crystal, symmetry, case, functional, remark, heat of solution from its element [eV]
L21 SnNi2Mg, -, rhodium dissolved at low concentration, r2SCAN, it replaces Ni; with a chemical potential of -0.03 eV for the replaced atom, -0.75
Mo3Al2C, P4132, dilute Cu solute, r2SCAN, it replaces Al; with a chemical potential of -0.44 eV for the replaced atom, -0.50
D022 TiAl3, I4/mmm, dilute Mn solute, r2SCAN, it replaces Ti; with a chemical potential of -1.72 eV for the replaced atom, -0.68
Ba2Nb5O9, P4/mmm, dilute Si solute, r2SCAN, it replaces Nb; with a chemical potential of -0.64 eV for the replaced atom, 0.67
1T-vanadium(IV) selenide, -, chromium dissolved at low concentration, r2SCAN+rVV10, it replaces V; with a chemical potential of -2.55 eV for the replaced atom, -2.02